Q: What does r2SCAN+rVV10 give for Ba₄LaSbTe₄ [I4/mmm, no. 139]?
A: The cell volume V is 824.4 Å³ and the number of atoms in the cell is 20.

Q: What does DFT (r2SCAN) give for LaSnSbO₆ [P-31m, no. 162]?
A: The unit cell volume is 260.9 Å³ and the number of atoms in the cell is 18.

Task: estimate the DFT (PBEsol) result for Mn3Se2 [P4mm].
Answer: cell volume 75.36 Å³ and number of formula units Z 1

Task: estimate the DFT (r2SCAN) result for Nb₂Ti₂GeSi [P4mm, no. 99].
Answer: unit-cell volume 96.13 Å³ and number of formula units Z 1

Q: What does r2SCAN+rVV10 give for HfSi₆Te₈ [R-3, no. 148]?
A: The unit cell volume (hexagonal axes, Z = 3) is 1362 Å³.

Q: What does r2SCAN+rVV10 give for Ag3AsSe3 [R3c]?
A: The cell volume (hexagonal axes, Z = 6) is 963.9 Å³.

Task: estimate the DFT (r2SCAN) result for intermetallic ReRu₃Co₂ [Amm2, no. 38].
Answer: cell volume V (12 atoms) 151.3 Å³

Q: What does CHGNet 0.3.0 (machine-learned potential) give for Sr2CuZnO4 [P4/mmm]?
A: The unit cell volume is 128.3 Å³, the number of atoms in the cell is 8 and the volume per atom is 16.04 Å³.

Q: What does DFT (r2SCAN) give for SrPbS₂ (strontium lead sulfide) [P4/nmm, no. 129]?
A: The unit cell volume is 217.3 Å³, the number of formula units Z is 2 and the volume per atom is 27.16 Å³.

Task: estimate the DFT (PBEsol) result for hexagonal PtSn.
Answer: volume of the unit cell 80.17 Å³ and number of formula units Z 2

Q: What does PET-OMat-S (machine-learned potential) give for TaGeSb [P4/nmm, no. 129]?
A: The unit cell volume (6 atoms) is 116.9 Å³.

Q: What does DFT (PBE) give for Y₂GeHfO₇ [Cm, no. 8]?
A: The cell volume is 340.4 Å³ and the number of formula units Z is 2.

Task: estimate the r2SCAN+D3 result for K₃O (potassium oxide) [P6₃/mcm, no. 193].
Answer: unit cell volume 358.8 Å³ and number of formula units Z 2

Task: estimate the DFT (r2SCAN) result for ZrMo2N4 [Cmc21].
Answer: cell volume V (Z = 4) 317.2 Å³ and volume per atom 11.33 Å³

Q: What does DFT (PBE) give for PdNiSi₂ (palladium nickel silicide) [P2₁/m, no. 11]?
A: The unit cell volume is 109.5 Å³, the number of atoms in the cell is 8 and the volume per atom is 13.69 Å³.

Task: estimate the PET-MAD-S 1.6 (machine-learned potential) result for WIr₃O₈ (tungsten iridium oxide) [R-3, no. 148].
Answer: unit-cell volume (hexagonal axes, 36 atoms) 357.6 Å³

Task: estimate the DFT (PBEsol) result for C15 NbCr₂.
Answer: cell volume 323.4 Å³, number of atoms in the cell 24 and volume per atom 13.48 Å³

Q: What does DFT (r2SCAN) give for CsAcTa₂O₇ (cesium actinium tantalum oxide) [P4/mmm, no. 123]?
A: The volume of the conventional unit cell is 176.6 Å³ and the number of atoms in the cell is 11.

Q: What does DFT (PBE) give for zirconium diphosphide [Pnma, no. 62]?
A: The cell volume (12 atoms) is 201.6 Å³.

Task: estimate the DFT (r2SCAN) result for CsZnAlSe₃ (cesium zinc aluminum selenide) [Pm, no. 6].
Answer: volume of the conventional unit cell 347.4 Å³ and number of formula units Z 2

Task: estimate the PBE+D3(BJ) result for In2AlGaSe2Te2 [Pm].
Answer: cell volume V 235.9 Å³ and number of atoms in the cell 8

Q: What does DFT (r2SCAN) give for intermetallic Ni₄Al₃Sn [P4/mmm, no. 123]?
A: The cell volume V (Z = 1) is 101.0 Å³ and the volume per atom is 12.63 Å³.

Task: estimate the DFT (PBE) result for BiMn₂SbO₆ [Cm, no. 8].
Answer: conventional cell volume 261.6 Å³ and number of atoms in the cell 20

Q: What does hybrid DFT (HSE06) give for Ba₂SrV₂O₈ (barium strontium vanadium oxide) [R-3m, no. 166]?
A: The cell volume V (hexagonal axes) is 602.3 Å³ and the number of atoms in the cell is 39.